Computed values

Crystal, Symmetry, System, Functional, Remark, Result
As1 Ga4 P2 Sb1, Pm, "(2,2) superlattice", GGA-PBEsol, -, ΔEf -0.3 eV per atom
Ag2 Bi2 Cs1 Rb3, Pm, -, r²SCAN+rVV10 shifted to the HSE06 gap, -, static refractive index n(0) 2.75; electronic part of the relative permittivity (εel) 7.56; index of refraction at 589 nm 3.94; long-wavelength refractive-index anisotropy 0.489; birefringence (λ = 589 nm) 1.136; lowest photon energy with direct absorption coefficient α_dir ≥ 1 μm⁻¹ 1.82 eV
Cr1 O4 Sn1, I-4m2, -, r²SCAN+rVV10, -, theoretical band gap Eg 0.0 eV
Ca1 Ga3 La2, P4/mmm, -, r²SCAN, -, Drude plasma frequency 3.82 eV; Fermi velocity vF (rms) 4.23 ×10⁵ m/s; interconnect figure of merit ρλ 17.6 ×10⁻¹⁶ Ω m²; smallest intraband plasma frequency 3.73 eV; Drude plasma energy (maximum over directions) 3.86 eV; resistivity × MFP along the best axis 17.2 ×10⁻¹⁶ Ω m²
Ag2 Cu1 In4, C2/m, -, r²SCAN, -, mean Bader basin volume V_Bader of Cu 15.7 Å³; mean Bader basin volume V_Bader of Ag 20.1 Å³; mean Bader basin volume V_Bader of In 23.0 Å³
Ga1 In1 Te2, Cm, -, HSE06+D3, -, magnetic moment 0.0 μ_B/atom
As1 Mg3 P1, P2_1/m, -, r²SCAN+rVV10 and r²SCAN, -, Frohlich constant for electrons 1.02; stabilisation energy of the electron polaron 39 meV; Fröhlich coupling constant α for holes 1.51; polaron binding energy Ep (holes) 58 meV; hole polaron effective mass 1.5 mₑ; effective longitudinal optical phonon frequency 38 meV
Ca1 O12 Sr3 V4, Cm, -, r²SCAN+U shifted to the HSE06 gap, -, static refractive index n(0) 2.67; electronic part of the relative permittivity (εel) 7.11; index of refraction at 589 nm 3.73; long-wavelength refractive-index anisotropy 0.255; birefringence (λ = 589 nm) 0.943; lowest photon energy with direct absorption coefficient α_dir ≥ 1 μm⁻¹ 2.18 eV
C12H12Eu2O16, P-1, -, HSE, -, theoretical band gap Eg 2.8 eV
NaSn2, C2/m, -, r²SCAN, -, average Na Bader charge 0.82 e; average Sn Bader charge -0.41 e
Cm3CoAl3Ge2, P-62m, -, r²SCAN, -, spin-orbit-corrected formation energy per atom -0.651 eV per atom; density of states at the Fermi level with spin-orbit coupling 0.34 per eV per atom
Bi1 S3 Sc1, Pnma, -, r²SCAN, -, ΔEf -1.3 eV per atom
olivine-type Mg2SiSe4, -, phosphorus incorporated on the silicon sublattice, r²SCAN with HSE06 band edges, further charges may be stable, "PL FWHM (300 K, hole capture, initial charge -1) 0.51 eV"
La6 N1 V1, P4/nmm, -, r²SCAN, -, maximum on-site magnetic moment 0.59 Bohr magnetons; magnetic polarization J 0.00 T; magnitude of the spin polarization at the Fermi level 0.00 %
Gd2 O5 Zr1, Cmcm, "(100) facet, terminated by Gd2 O5 Zr1 over Gd2 O5 Zr1", r²SCAN, -, "Gd surface-atom displacement along the outward normal, referenced to the slab center 0.01 Å; Zr surface-atom displacement along the outward normal, referenced to the slab center -0.27 Å"
δ-germanium(IV) sulfide, I4_1/acd, "fluorine incorporated on the sulfur sublattice, Wyckoff position 16d at (0, 0.25, 0.01), chemical potential limit that minimizes the defect formation energy", r²SCAN+rVV10 with HSE06 band edges, -, "defect formation energy ΔHD,q (q = +1, EF = EV) -0.37 eV; defect formation energy ΔHD,q (q = 0, EF = EV) 1.27 eV; defect formation energy ΔHD,q (q = -1, EF = EV) 3.29 eV"
In1 Pt1 Ta6, Pm-3, -, r²SCAN, -, "number of electrons in occupied 5d states per Ta atom 4.0; tantalum 5d band centre (filled states only, Fermi level at zero) -2.30 eV; number of electrons in occupied 5d states per Pt atom 8.7; platinum 5d band centre (filled states only, Fermi level at zero) -4.52 eV; number of electrons in occupied 5s states per In atom 1.0; indium 5s band centre (filled states only, Fermi level at zero) -7.24 eV"
Cu3VTe2S2, Cmm2, at 600 K, r²SCAN, -, median MFP of heat-carrying phonons 50 nm; median velocity of the phonons responsible for heat conduction 1.9 km s⁻¹; κ-weighted median phonon relaxation time 25 ps
Pd3 Te2, R32, -, r²SCAN, -, ΔEf -0.4 eV per atom
In4 Pt1 Rh1 Sc2, Amm2, -, r²SCAN, -, ΔEf -0.7 eV per atom
B4 Co6 Y1 Zr1, Pmmm, -, r²SCAN, -, magnetic polarization J 0.025 T; electron spin polarisation at εF 15 %
Ca1 Fe2 La1 O6, Pmn2_1, "(001) facet, terminated by 2 O over O, from the bulk band edges", HSE, -, conduction band minimum below the vacuum level 5.2 eV
ZnMnGe2O6, C2/c, -, r²SCAN+U, -, electron effective mass at 12° from the normal to the ab plane 0.32 mₑ; electron effective mass perpendicular to that direction 0.38 mₑ
rutile titania, -, missing oxygen atom, DD-RSH-CAM, further charges may be stable, (+/2+) double donor level above the valence band 3.28 eV
Ba2ZnNpO6, Fm-3m, -, r²SCAN+U, -, maximum local spin magnetic moment μ_spin within a sphere 1.06 Bohr magnetons
As1 In1 Sr1, Pnma, -, r²SCAN+rVV10, without LO-TO splitting, ω_max(Γ) 211 cm⁻¹
YCuPb, P63mc, -, r²SCAN, -, imaginary part of the dielectric constant due to interband transitions at 0.5 eV 2.3; imaginary part of the dielectric constant due to interband transitions at 0.75 eV 5.3; imaginary part of the dielectric constant due to interband transitions at 1 eV 22; imaginary part of the dielectric constant due to interband transitions at 1.25 eV 17; imaginary part of the dielectric constant due to interband transitions at 1.5 eV 17; imaginary part of the dielectric constant due to interband transitions at 2 eV 36
"crystalline W3TiN4/amorphous Al2O3 stack, interfacial oxygen 4.5 nm⁻²", -, -, r²SCAN, a learned potential made the glass; this method failed its lab check, metal gate effective work function 4.655 eV
Be1 S2 Zn1, Pmc2_1, -, GLLB-SC, doubtful, conduction-band effective mass 0.40 mₑ
GdSi/SiGe(001) interface, -, -, r²SCAN, -, specific interfacial energy 0.69 J/m^2
Mg1 Pt2, Fd-3m, -, HSE, doubtful: it includes the strain energy of another functional's geometry, ΔEf -0.6 eV per atom
B1 F10 P1 Sr1, P-62m, -, r²SCAN, -, E above hull 0.0 meV atom⁻¹; cohesive energy 4.85 eV per atom; density ρ 3.11 g/cm^3